First-principles data

cubic ZrOS
functional: r2SCANh
enthalpy of formation: -2.8 eV atom⁻¹

Rb2KYF6 [P21/c], neutral K interstitial, 40-atom cell
functional: r2SCAN meta-GGA
remark: doubtful
total spin magnetic moment of the cell: 0.442 Bohr magnetons
maximum local spin moment: 0.033 Bohr magnetons

Na₂NiCO₇P [P1]
functional: r2SCAN+U
nearest-neighbour bond length d(C–O): 1.24 Å
nearest-neighbour bond length d(P–O): 1.52 Å
nearest-neighbour bond length d(Ni–O): 1.90 Å
nearest-neighbour bond length d(Na–O): 2.25 Å

chalcopyrite ZnSiAs₂
functional: r2SCAN meta-GGA
remark: signs depend on the cell's orientation
piezoelectric charge coefficient d14: -0.9 pC/N
piezoelectric charge coefficient d36: -2.6 pC/N

InY₃Te [P2₁/m]
functional: r2SCAN+rVV10
yttrium 4d density of states at the Fermi energy per eV per yttrium atom: 0.74
indium 5s density of states at the Fermi energy per eV per indium atom: 0.005
indium 5p density of states at the Fermi energy per eV per indium atom: 0.26
tellurium 5s density of states at the Fermi energy per eV per tellurium atom: 0.008
tellurium 5p density of states at the Fermi energy per eV per tellurium atom: 0.066

YTcRu [Cmcm]
functional: isotropic Eliashberg theory in r2SCAN
superconducting critical temperature T_c from the isotropic Eliashberg equations: 3.3 K

Al₄Rh₃Ni [P4/mmm]
functional: r2SCAN meta-GGA
absorptive part of the interband relative permittivity at 3 eV: 10
absorptive part of the interband relative permittivity at 5 eV: 5.6

a-Ge–Se–S (46 at.% Ge, 40 at.% Se and 14 at.% S)
functional: r2SCAN with HSE06's shift
remark: a learned potential made the glass
RI at 1550 nm: 3.278